DFT results

When C1b MnPtSn is calculated with DFT (LDA), the magnetic moment per formula unit is 3.46 μB.

We ran AM05 on VCrFe<sub>2</sub> [F-43m] (remark: another spin order may be lower) and found that its magnetic moment per formula unit is 3.00 μB.

We ran r²SCAN+U on CoAuO<sub>2</sub> [P6<sub>3</sub>/mmc] and found that its magnetic moment per formula unit is 0.00 μB.

We ran r²SCAN+rVV10 on Ag<sub>2</sub>ZnSiTe<sub>4</sub> [I-4] and found that its magnetic moment per formula unit is 0.00 μB.

We ran r²SCAN+rVV10 on RbBi2CuTeSe3 [Cmcm] and found that its magnetic moment per formula unit is 0.00 μB.

We ran DFT (r2SCAN) on Sr<sub>4</sub>Al<sub>2</sub>O<sub>6</sub>(O<sub>2</sub>) [P2<sub>1</sub>/c] and found that its magnetic moment per formula unit is 0.00 μB.

We ran MS2 on CsCl-type ScIr and found that its magnetic moment per formula unit is 0.00 μB.

We ran r²SCAN+rVV10 on RbCeNiS<sub>3</sub> [Cmcm] and found that its magnetic moment per formula unit is 0.00 μB.

When ZnSbO<sub>3</sub>F [Cm] is calculated with r²SCAN+rVV10, the magnetic moment per formula unit is 0.00 μB.

When TlCu<sub>2</sub>GaSe<sub>4</sub> [I-4] is calculated with DFT (r2SCAN), the magnetic moment per formula unit is 0.00 μB.

When Na2CuAs [Cmcm] is calculated with DFT (PBEsol), the magnetic moment per formula unit is 0.00 μB.

We ran DFT (r2SCAN) on Ti<sub>4</sub>V<sub>3</sub>Fe<sub>5</sub> [Amm2] and found that its magnetic moment per formula unit is 4.61 μB.

We ran rev-vdW-DF2 on Ta2WVO8 [P3m1] (remark: doubtful; another spin order may be lower) and found that its magnetic moment per formula unit is 1.10 μB.

We ran r²SCAN+rVV10 on CuAuTa<sub>2</sub>Se<sub>5</sub> [P2<sub>1</sub>/m] and found that its magnetic moment per formula unit is 0.00 μB.

When FeZn [I4/mmm] is calculated with DFT (r2SCAN), the magnetic moment per formula unit is 2.49 μB.

We ran r²SCAN+rVV10 on KNaCoO<sub>3</sub> [Cc] and found that its magnetic moment per formula unit is 0.00 μB.